## PbCu3V2O8Cl2 (space group Ibam)
r2SCAN results
vib. entropy (50 K): 42 J/(mol K)
vib. entropy (100 K): 123 J/(mol K)
vib. entropy (200 K): 274 J/(mol K)
vib. entropy (298 K): 390 J/(mol K)
vib. entropy (600 K): 632 J/(mol K)
vib. entropy (1000 K): 827 J/(mol K)

## Mo$_2$TeSe$_3$ (space group P$\bar{6}$m2, hexagonal)
r2SCAN+rVV10 results
vib. entropy (50 K): 15.6 J/(mol K)
vib. entropy (100 K): 55.2 J/(mol K)
vib. entropy (200 K): 129.6 J/(mol K)
vib. entropy (298 K): 182.4 J/(mol K)
vib. entropy (600 K): 283.2 J/(mol K)
vib. entropy (1000 K): 358.2 J/(mol K)

## Li$_3$Zn$_2$SbO$_6$ (space group C2/m, monoclinic)
r2SCAN results
vib. entropy (100 K): 49 J/(mol K)
vib. entropy (200 K): 145 J/(mol K)
vib. entropy (298 K): 230 J/(mol K)
vib. entropy (600 K): 414 J/(mol K)
vib. entropy (1000 K): 560 J/(mol K)

## Cu2HgSnTeSe3 (space group Cm)
r2SCAN+rVV10 results
vib. entropy (50 K): 65.6 J/(mol K)
vib. entropy (100 K): 148.8 J/(mol K)
vib. entropy (200 K): 265.6 J/(mol K)
vib. entropy (298 K): 341.6 J/(mol K)
vib. entropy (600 K): 478.4 J/(mol K)
vib. entropy (1000 K): 579.2 J/(mol K)

## TbSF (space group P4/nmm, tetragonal)
r2SCAN results
vib. entropy (50 K): 6.0 J/(mol K)
vib. entropy (100 K): 22.8 J/(mol K)
vib. entropy (200 K): 56.7 J/(mol K)
vib. entropy (298 K): 82.2 J/(mol K)
vib. entropy (600 K): 131.7 J/(mol K)
vib. entropy (1000 K): 169.2 J/(mol K)

## Nd$_2$MgRuO$_6$ (space group P2$_1$/c, monoclinic)
r2SCAN results
vib. entropy (50 K): 14 J/(mol K)
vib. entropy (100 K): 50 J/(mol K)
vib. entropy (200 K): 132 J/(mol K)
vib. entropy (298 K): 204 J/(mol K)
vib. entropy (600 K): 357 J/(mol K)
vib. entropy (1000 K): 479 J/(mol K)

## Sr2FePdO6 (space group R-3)
r2SCAN+U results
vib. entropy (50 K): 16 J/(mol K)
vib. entropy (100 K): 63 J/(mol K)
vib. entropy (200 K): 159 J/(mol K)
vib. entropy (298 K): 236 J/(mol K)
vib. entropy (600 K): 394 J/(mol K)
vib. entropy (1000 K): 517 J/(mol K)

## TeSe$_2$ (space group P2$_1$, monoclinic)
r2SCAN+rVV10 results
vib. entropy (50 K): 27.0 J/(mol K)
vib. entropy (100 K): 60.3 J/(mol K)
vib. entropy (200 K): 105.3 J/(mol K)
vib. entropy (298 K): 133.5 J/(mol K)
vib. entropy (600 K): 185.1 J/(mol K)
vib. entropy (1000 K): 223.2 J/(mol K)

## Ba$_2$GdCl$_7$ (space group P2$_1$/c, monoclinic)
r2SCAN+rVV10 results
vib. entropy (50 K): 57 J/(mol K)
vib. entropy (100 K): 153 J/(mol K)
vib. entropy (200 K): 296 J/(mol K)
vib. entropy (298 K): 389 J/(mol K)
vib. entropy (600 K): 559 J/(mol K)
vib. entropy (1000 K): 686 J/(mol K)

## Ge$_3$P$_4$ (space group P$\bar{4}$3m, cubic)
r2SCAN results
vib. entropy (50 K): 15.4 J/(mol K)
vib. entropy (100 K): 52.5 J/(mol K)
vib. entropy (200 K): 126.7 J/(mol K)
vib. entropy (298 K): 184.8 J/(mol K)
vib. entropy (600 K): 298.2 J/(mol K)
vib. entropy (1000 K): 385.7 J/(mol K)

## Cs2MgH4 (space group I4/mmm)
r2SCAN results
vib. entropy (50 K): 30.1 J/(mol K)
vib. entropy (100 K): 65.8 J/(mol K)
vib. entropy (200 K): 115.5 J/(mol K)
vib. entropy (298 K): 154.0 J/(mol K)
vib. entropy (600 K): 245.0 J/(mol K)
vib. entropy (1000 K): 325.5 J/(mol K)

## MgFeCrO$_4$ (space group P4$_1$22, tetragonal)
r2SCAN+U results
vib. entropy (50 K): 2.1 J/(mol K)
vib. entropy (100 K): 14.7 J/(mol K)
vib. entropy (200 K): 58.1 J/(mol K)
vib. entropy (298 K): 102.2 J/(mol K)
vib. entropy (600 K): 204.4 J/(mol K)
vib. entropy (1000 K): 288.4 J/(mol K)

## SrPd4O8 (space group R-3m)
r2SCAN results
vib. entropy (50 K): 20 J/(mol K)
vib. entropy (100 K): 62 J/(mol K)
vib. entropy (200 K): 159 J/(mol K)
vib. entropy (298 K): 247 J/(mol K)
vib. entropy (600 K): 442 J/(mol K)
vib. entropy (1000 K): 601 J/(mol K)

## scheelite-type YVO$_4$ (space group I4$_1$/a, tetragonal)
r2SCAN results
vib. entropy (50 K): 4.2 J/(mol K)
vib. entropy (100 K): 23.4 J/(mol K)
vib. entropy (200 K): 69.0 J/(mol K)
vib. entropy (298 K): 108.6 J/(mol K)
vib. entropy (600 K): 196.2 J/(mol K)
vib. entropy (1000 K): 268.2 J/(mol K)

## CaMnO$_2$ (space group Pmmn, orthorhombic)
r2SCAN+U results
vib. entropy (50 K): 3.6 J/(mol K)
vib. entropy (100 K): 18.8 J/(mol K)
vib. entropy (200 K): 56.4 J/(mol K)
vib. entropy (298 K): 87.6 J/(mol K)
vib. entropy (600 K): 151.2 J/(mol K)
vib. entropy (1000 K): 200.8 J/(mol K)

## pyrochlore iridate Y$_2$Ir$_2$O$_7$
r2SCAN results
vib. entropy (50 K): 12 J/(mol K)
vib. entropy (100 K): 51 J/(mol K)
vib. entropy (200 K): 136 J/(mol K)
vib. entropy (298 K): 211 J/(mol K)
vib. entropy (600 K): 376 J/(mol K)
vib. entropy (1000 K): 509 J/(mol K)

## Mg$_3$VO$_4$ (space group P2/c, monoclinic)
r2SCAN+U results
vib. entropy (50 K): 1.6 J/(mol K)
vib. entropy (100 K): 12.8 J/(mol K)
vib. entropy (200 K): 62.4 J/(mol K)
vib. entropy (298 K): 114.4 J/(mol K)
vib. entropy (600 K): 232.8 J/(mol K)
vib. entropy (1000 K): 330.4 J/(mol K)

## La$_2$IrIn$_8$ (space group P4/mmm, tetragonal)
r2SCAN results
vib. entropy (50 K): 85 J/(mol K)
vib. entropy (100 K): 217 J/(mol K)
vib. entropy (200 K): 388 J/(mol K)
vib. entropy (298 K): 494 J/(mol K)
vib. entropy (600 K): 684 J/(mol K)
vib. entropy (1000 K): 824 J/(mol K)

## InAlS$_2$ (space group C2/m, monoclinic)
r2SCAN+rVV10 results
vib. entropy (50 K): 25.6 J/(mol K)
vib. entropy (100 K): 56.0 J/(mol K)
vib. entropy (200 K): 102.8 J/(mol K)
vib. entropy (298 K): 136.4 J/(mol K)
vib. entropy (600 K): 201.6 J/(mol K)
vib. entropy (1000 K): 251.6 J/(mol K)

## Ge$_2$SeS$_3$ (space group Cm, monoclinic)
r2SCAN+rVV10 results
vib. entropy (50 K): 33.0 J/(mol K)
vib. entropy (100 K): 76.2 J/(mol K)
vib. entropy (200 K): 145.2 J/(mol K)
vib. entropy (298 K): 195.6 J/(mol K)
vib. entropy (600 K): 294.0 J/(mol K)
vib. entropy (1000 K): 369.0 J/(mol K)

## CsCl-type RhIn (space group Pm$\bar{3}$m, cubic)
r2SCAN results
vib. entropy (50 K): 7.4 J/(mol K)
vib. entropy (100 K): 26.2 J/(mol K)
vib. entropy (200 K): 55.2 J/(mol K)
vib. entropy (298 K): 74.0 J/(mol K)
vib. entropy (600 K): 108.2 J/(mol K)
vib. entropy (1000 K): 133.6 J/(mol K)

## BiF$_5$ (space group I4/m, tetragonal)
r2SCAN+rVV10 results
vib. entropy (50 K): 22.8 J/(mol K)
vib. entropy (100 K): 62.4 J/(mol K)
vib. entropy (200 K): 126.6 J/(mol K)
vib. entropy (298 K): 173.4 J/(mol K)
vib. entropy (600 K): 268.2 J/(mol K)
vib. entropy (1000 K): 342.6 J/(mol K)

## HgIn4Te3 (space group P2/c)
r2SCAN+rVV10 results
vib. entropy (50 K): 99.2 J/(mol K)
vib. entropy (100 K): 210.4 J/(mol K)
vib. entropy (200 K): 340.8 J/(mol K)
vib. entropy (298 K): 418.4 J/(mol K)
vib. entropy (600 K): 557.6 J/(mol K)
vib. entropy (1000 K): 659.2 J/(mol K)

## Tb$_2$Ni$_2$Al (space group Immm, orthorhombic)
r2SCAN results
vib. entropy (50 K): 24.0 J/(mol K)
vib. entropy (100 K): 71.5 J/(mol K)
vib. entropy (200 K): 142.0 J/(mol K)
vib. entropy (298 K): 188.5 J/(mol K)
vib. entropy (600 K): 273.5 J/(mol K)
vib. entropy (1000 K): 336.5 J/(mol K)

## DyAgTe$_2$ (space group P$\bar{4}$2$_1$m, tetragonal)
r2SCAN+rVV10 results
vib. entropy (50 K): 40.0 J/(mol K)
vib. entropy (100 K): 90.4 J/(mol K)
vib. entropy (200 K): 153.2 J/(mol K)
vib. entropy (298 K): 192.0 J/(mol K)
vib. entropy (600 K): 261.2 J/(mol K)
vib. entropy (1000 K): 312.0 J/(mol K)

## Sr3Si2P4 (space group C2/c)
r2SCAN+rVV10 results
vib. entropy (50 K): 24.3 J/(mol K)
vib. entropy (100 K): 81.0 J/(mol K)
vib. entropy (200 K): 183.6 J/(mol K)
vib. entropy (298 K): 259.2 J/(mol K)
vib. entropy (600 K): 406.8 J/(mol K)
vib. entropy (1000 K): 518.4 J/(mol K)

## Nb$_4$Ni$_4$Si$_7$ (space group I4/mmm, tetragonal)
r2SCAN results
vib. entropy (50 K): 12 J/(mol K)
vib. entropy (100 K): 76 J/(mol K)
vib. entropy (200 K): 228 J/(mol K)
vib. entropy (298 K): 351 J/(mol K)
vib. entropy (600 K): 592 J/(mol K)
vib. entropy (1000 K): 780 J/(mol K)

## Ba$_3$SeS$_2$ (space group P$\bar{3}$m1, trigonal)
r2SCAN+rVV10 results
vib. entropy (50 K): 36.0 J/(mol K)
vib. entropy (100 K): 100.2 J/(mol K)
vib. entropy (200 K): 189.6 J/(mol K)
vib. entropy (298 K): 246.6 J/(mol K)
vib. entropy (600 K): 349.2 J/(mol K)
vib. entropy (1000 K): 425.4 J/(mol K)

## L12 Pd$_3$Cu
r2SCAN results
vib. entropy (50 K): 13.2 J/(mol K)
vib. entropy (100 K): 47.6 J/(mol K)
vib. entropy (200 K): 104.0 J/(mol K)
vib. entropy (298 K): 140.8 J/(mol K)
vib. entropy (600 K): 208.8 J/(mol K)
vib. entropy (1000 K): 259.6 J/(mol K)

## La$_2$SiO$_5$ (space group C2/c, monoclinic)
r2SCAN results
vib. entropy (50 K): 16.8 J/(mol K)
vib. entropy (100 K): 52.8 J/(mol K)
vib. entropy (200 K): 120.8 J/(mol K)
vib. entropy (298 K): 176.0 J/(mol K)
vib. entropy (600 K): 293.6 J/(mol K)
vib. entropy (1000 K): 389.6 J/(mol K)

## BaSr$_2$Bi$_2$ (space group P$\bar{3}$m1, trigonal)
r2SCAN+rVV10 results
vib. entropy (50 K): 59.5 J/(mol K)
vib. entropy (100 K): 127.5 J/(mol K)
vib. entropy (200 K): 208.5 J/(mol K)
vib. entropy (298 K): 257.0 J/(mol K)
vib. entropy (600 K): 343.5 J/(mol K)
vib. entropy (1000 K): 407.0 J/(mol K)

## EuRu2As2 (space group I4/mmm)
r2SCAN results
vib. entropy (50 K): 22.0 J/(mol K)
vib. entropy (100 K): 62.5 J/(mol K)
vib. entropy (200 K): 129.0 J/(mol K)
vib. entropy (298 K): 174.5 J/(mol K)
vib. entropy (600 K): 258.5 J/(mol K)
vib. entropy (1000 K): 321.5 J/(mol K)